{"compound": "tetragonal WPt", "space_group": "P4/mmm, #123", "method": "optB88-vdW", "unit cell volume (2 atoms) [Å³]": 31.21, "volume per atom [Å³]": 15.61}
{"compound": "hexagonal Y₃CuSi₂Al₃", "space_group": "P-62m, #189", "method": "BLYP", "cell volume [Å³]": 181.6, "number of atoms in the cell": 9, "volume per atom [Å³]": 20.18}
{"compound": "orthorhombic GaAl₂P₃", "space_group": "Imm2, #44", "method": "DFT (PBE)", "conventional cell volume (12 atoms) [Å³]": 250.7}
{"compound": "Y4STe5", "space_group": "C2/m", "method": "MACE-MPA-0 (machine-learned potential)", "unit cell volume [Å³]": 670.5, "number of formula units Z": 2}
{"compound": "tetragonal Pd₄Ni", "space_group": "I4/mmm, #139", "method": "DFT (PBEsol)", "volume of the conventional unit cell [Å³]": 137.8, "number of atoms in the cell": 10}
{"compound": "monoclinic aluminum orthoarsenate", "space_group": "P2₁, #4", "method": "DFT (PBEsol)", "volume of the conventional unit cell [Å³]": 179.1, "number of atoms in the cell": 12, "volume per atom [Å³]": 14.93}
{"compound": "trigonal WMoSe₃Te", "space_group": "P3m1, #156", "method": "DFT-LDA", "unit cell volume [Å³]": 122.4, "number of atoms in the cell": 6, "volume per atom [Å³]": 20.40}
{"compound": "trigonal Sr₆N₃ClF₂", "space_group": "P-3m1, #164", "method": "r2SCAN meta-GGA", "unit cell volume (12 atoms) [Å³]": 242.2, "volume per atom [Å³]": 20.18}
{"compound": "GeSiO4", "space_group": "P2", "method": "rigid-ion Morse (force field)", "volume of the conventional unit cell [Å³]": 259.7, "number of atoms in the cell": 18}
{"compound": "GeSi", "space_group": "R-3m", "method": "r2SCAN meta-GGA", "conventional cell volume (hexagonal axes, 12 atoms) [Å³]": 256.7}
{"compound": "LaRhSn", "space_group": "P-62m", "method": "DFT (PBEsol)", "cell volume V [Å³]": 200.3, "number of atoms in the cell": 9}
{"compound": "HfPd3Zn2", "space_group": "P4/mmm", "method": "HSE06 hybrid DFT", "cell volume V [Å³]": 94.44, "number of formula units Z": 1}
{"compound": "hexagonal HgAs₂O₆", "space_group": "P6₃/mcm, #193", "method": "r2SCAN meta-GGA", "volume of the conventional unit cell [Å³]": 207.2, "number of atoms in the cell": 18, "volume per atom [Å³]": 11.51}
{"compound": "MgCd3SSe3", "space_group": "Cm", "method": "PET-MAD-S 1.6 (machine-learned potential)", "unit cell volume [Å³]": 435.8, "number of atoms in the cell": 16}
{"compound": "Ga3Al2N3P2", "space_group": "Cm", "method": "DFT (PBEsol)", "cell volume V (Z = 2) [Å³]": 282.6, "volume per atom [Å³]": 14.13}
{"compound": "monoclinic Sr₃Ga₂P₄", "space_group": "C2/c, #15", "method": "r2SCAN meta-GGA", "unit cell volume (Z = 4) [Å³]": 898.6, "volume per atom [Å³]": 24.96}